First-principles data

r2SCAN+rVV10 run on Sn4As2P in I-42m finished: incompressibility = 41 GPa
r2SCAN run on Ga2Cu2MgLa in #164 finished: incompressibility = 82 GPa